Simulation summary

| formula | space group | system | functional | remark | result |
|---|---|---|---|---|---|
| MnAu2(CN)8·8H2O | P-1 | - | r2SCAN+rVV10 | - | O 2p PDOS per atom integrated over occupied states 5.0; occupied O 2p band centre relative to the VBM -5.43 eV; N 2p PDOS per atom integrated over occupied states 3.5; occupied N 2p band centre relative to the VBM -4.63 eV; H 1s PDOS per atom integrated over occupied states 0.4; occupied H 1s band centre relative to the VBM -8.55 eV |
| amorphous Al0.5Si0.5O1.07N0.46 on GaN | - | - | r2SCAN with hybrid band edges | a learned potential made the glass; this method failed a lab check: barrier for electrons | conduction band discontinuity (Al₀.₅Si₀.₅O₁.₀₇N₀.₄₆ minus GaN) 2.84 eV |
| Mg2Rh4SnGe | P4/mmm | - | r²SCAN | - | average QTAIM charge of Mg 1.62 e; average QTAIM charge of Rh -0.99 e; average QTAIM charge of Sn 0.50 e; average QTAIM charge of Ge 0.22 e |
| Pb3Sn3SSe5 | P3m1 | - | HSE06 | - | calculated maximum bandgap in the neighbourhood of the Fermi energy 0.393 eV; calculated E_gap (HOMO-LUMO) 0.393 eV |
| orthorhombic Nb3 Se1 Te1 | #42 | - | r2SCAN+D3(BJ) | - | ΔH_f -0.56 eV atom⁻¹ |
| CaB6O10 | P21/c | at 300 K | r²SCAN | - | v_median of heat carriers along the axis of smallest κ 1.5 km/s; κ-weighted median phonon lifetime for transport along the least conductive direction 4.1 ps |
| monoclinic Cr1 Na1 O8 W2 | #13 | - | r2SCAN+U and HSE06 | - | ν of the strongest IR band 590 cm^-1; intensity of the strongest infrared line 2164 km/mol; total intensity of the IR-active modes 10875 km/mol; highest infrared-active longitudinal optical mode frequency 998 cm^-1 |
| orthorhombic Ca3 O4 Sr1 | #65 | - | PBEsol | - | ΔH_f -2.96 eV atom⁻¹ |
| Cs2UBr4F2 | C2/m | - | r2SCAN+U | - | net magnetization 0.076 T |
| orthorhombic Al2 Cu1 Mo1 | #65 | - | r²SCAN | - | resistivity × MFP, worst axis 12.7 ×10⁻¹⁶ Ω m² |
| CoBO3 | R-3c | O vacancy | HSE06 | - | transition level ε(+/0) measured from the VBM 2.12 eV; transition level ε(+/0) measured down from the CBM 1.15 eV; transition level ε(0/-) measured from the VBM 2.32 eV; transition level ε(0/-) measured down from the CBM 0.94 eV |
| tetragonal Ba2 Co1 O6 Sb1 | #139 | - | r2SCAN+U | without LO-TO splitting | highest phonon wavenumber at q = 0 (without LO–TO splitting) 709 cm^-1 |